Calculated properties

Q: What does r²SCAN give for Mg4Sn3 (Immm)?
A: The bare conduction-electron plasma energy E$_p$ is 7.68 eV, the smallest principal value of unscreened ħω_p is 6.65 eV, the lowest plasmon excitation energy is 12.69 eV, the localised surface plasmon Q factor (−ε$_1$/ε$_2$) for 633 nm light is 0.13, the solar absorptance α$_s$ (opaque) is 22 % and the daylight transmittance of a 10 nm film is 12 %.

Q: What does r²SCAN give for HfTe (I41md)?
A: The interband ε$_2$ at 3 eV is 11 and the interband ε$_2$ at 5 eV is 12.

Q: What does r²SCAN give for Co$_3$NiAl$_4$ (P4/mmm, #123)?
A: The V$_{zz}$(Ni) is -0.39 ×10²¹ V/m², the quadrupole asymmetry parameter for nickel is 0.26, the magnitude of e²qQ/h at the Ni site is 1.52 MHz and the highest-frequency Ni NQR line is 0.770 MHz.

Task: estimate the r2SCAN+rVV10 result for Rb$_2$Ag$_2$VTe$_4$ (C222, #21).
Answer: DOS(E$_F$) 0.26 per eV per atom

Q: What does DD-r2SCANH give for PdSe$_2$O$_5$ (C2/c, #15)?
A: The calculated widest band gap in the vicinity of the Fermi level is 3.601 eV and the calculated E$_{gap}$ (HOMO-LUMO) is 3.601 eV.

Task: estimate the r2SCAN+rVV10 result for Nb$_7$S$_{12}$ (C2/m, #12).
Answer: DOS(E$_F$) 0.48 per eV per atom

Task: estimate the r2SCAN+SOC result for RuBr$_3$ (Pmmn, #59) (remark: The undoped crystal's own electrons and holes change the coefficient by 10 μV/K or more up to 10²⁰ per cm³ at 300 K, up to 10²¹ at 600 K and up to 10²¹ at 900 K, and the second set's often at heavier doping and lower temperature too. Those values, of which some even have their sign reversed, hang on the gap, and on giving electrons and holes the same relaxation time. r2SCAN usually makes a gap too narrow. HSE06 gives these bands a gap of 1.11 eV; The holes are so heavy that they may hop rather than move in bands, which the calculation assumes).
Answer: intrinsic Seebeck coefficient at 300 K -188 μV K⁻¹, intrinsic Seebeck coefficient at 600 K -118 μV K⁻¹ and intrinsic Seebeck coefficient at 900 K -93 μV K⁻¹

Q: What does HSE give for Sn$_2$BiAs (R$\bar{3}$m, #166)?
A: The calculated band gap with SOC is 0.00 eV.